Computed values

hexagonal TiB2 | DFT-LDA | conventional cell volume (Z = 1): 24.47 Å³
Hf3SnO8 [P-43m, cubic] | GGA-PBE | conventional cell volume (Z = 1): 134.7 Å³
w-InN | GGA-PBE | conventional cell volume (Z = 2): 63.95 Å³ | volume per atom: 15.99 Å³
ZnN2H4Te [P21, monoclinic] | r2SCAN+rVV10 | conventional cell volume: 204.3 Å³ | number of formula units Z: 2
LuNi5P3 [Cmcm, orthorhombic] | r2SCAN meta-GGA | conventional cell volume: 456.8 Å³ | number of atoms in the cell: 36
Sc3AsTe2 [R-3m, rhombohedral] | r2SCAN meta-GGA | conventional cell volume (hexagonal axes, 18 atoms): 427.3 Å³
Co2V2O7 [C2/m, monoclinic] | MACE-MPA-0 (machine-learned potential) | conventional cell volume: 280.4 Å³ | number of atoms in the cell: 22
ThSb2 [P4/nmm, tetragonal] | GGA-PBEsol | conventional cell volume: 171.5 Å³ | number of atoms in the cell: 6
Ba2SrCo2O6 [R-3m, rhombohedral] | r2SCAN+U | conventional cell volume (hexagonal axes, Z = 3): 592.7 Å³ | volume per atom: 17.96 Å³
orthorhombic SnS [Pnma, orthorhombic] | GGA-PBE | conventional cell volume (Z = 4): 205.2 Å³
KSrBi [F-43m, cubic] | r2SCAN meta-GGA | conventional cell volume (12 atoms): 538.1 Å³
Cs2AuTl2In4 [I4/mmm] | r2SCAN+rVV10 | conventional cell volume (18 atoms): 586.4 Å³